Simulation summary

## Ga4AsSb3 [#215]
PBE results
unit-cell volume (8 atoms): 230.4 Å³

## Zr6InC [#148]
r2SCAN results
cell volume V (hexagonal axes, Z = 3): 505.4 Å³

## Y3PdLiAg [I4/mmm]
PBEsol results
cell volume: 539.2 Å³
number of atoms in the cell: 24

## Pb2ZrSnO6 [#38]
r2SCAN results
volume of the conventional unit cell: 285.3 Å³
number of atoms in the cell: 20

## CaAlZrF9 [#1]
HSE06 results
volume of the unit cell (Z = 1): 191.8 Å³

## CSe2 [#167]
rVV10 results
unit-cell volume (hexagonal axes): 2041 Å³
number of formula units Z: 24

## SiGe [P-3m1]
r2SCAN+rVV10 results
conventional cell volume: 85.14 Å³
number of formula units Z: 2

## Mn3FeAl4 [#139]
r2SCAN results
cell volume (16 atoms): 218.1 Å³
volume per atom: 13.63 Å³